Computed values

RaLiPo$_{3}$ (Cmcm, #63) by r2SCAN+rVV10 => least plasma energy over polarisations 0.04 eV, share of sunlight that a flat surface absorbs 41 %, plasmonic quality −ε1/ε2 at 555 nm 1.66, reflectance at 555 nm 68 %, transmittance of daylight through a film 10 nm thick 87 %, contrast of the reflectance between polarisations at 555 nm 65 points
TlNi$_{2}$S$_{3}$ (thallium nickel sulfide) (R$\bar{3}$m, #166) by HSE06 => calculated band gap 1.21 eV
NiMn$_{2}$O$_{5}$ (nickel manganese oxide) (P$\bar{1}$, #2) by GGA-PBE => volume 9.6 Å³/atom
MnAlC$_{2}$ (manganese aluminum carbide) (P6$_{3}$/mmc, #194) by r²SCAN => shear modulus 163 GPa, Young's modulus 391 GPa
Ti$_{2}$N$_{2}$IBr (P2$_{1}$/m, #11) by r2SCAN+D4 => net moment 0.00 μB/atom
YBi$_{3}$O$_{6}$ (yttrium bismuth oxide) (R$\bar{3}$, #148) by DD-r2SCANH with spin-orbit coupling => calculated band gap 3.78 eV
β-K2SO4-type Cs$_{2}$SeO$_{4}$ by DD-r2SCANH with spin-orbit coupling => calculated band gap 8.54 eV
CaGeB3 (P2/m) by GGA-PBE => energy of formation -0.39 eV/atom
rhombohedral Bi$_{2}$Te$_{3}$ (R$\bar{3}$m, #166) by r2SCAN+rVV10 => density 7.59 g/cm³, energy above competing phases -64 meV/atom, cohesive energy 2.79 eV/atom; vs measured: density = 7.815 g/cm³ (tellurobismuthite), cohesive energy = 2.34 eV per atom (heats of formation)
Ca5Sb2Te3Cl10 (P-3m1) by r2SCAN+rVV10 => net moment 0.00 μB/atom
GaB$_{2}$As$_{2}$Sb (I$\bar{4}$m2, #119) by GGA-PBEsol (remark: doubtful: the gap is so narrow that the bands may be crossed or inverted) => calculated smallest direct gap 0.116 eV
intermetallic HfZrIr (Fmmm, #69) by r2SCAN+rVV10 => share of sunlight that a flat surface absorbs 42 %, plasmonic quality −ε1/ε2 at 633 nm 0.00, reflectance at 633 nm 53 %, transmittance of daylight through a film 10 nm thick 24 %, contrast of the reflectance between polarisations at 633 nm 13 points, mean ε2 of the transitions between bands from 800 to 2500 nm 47.8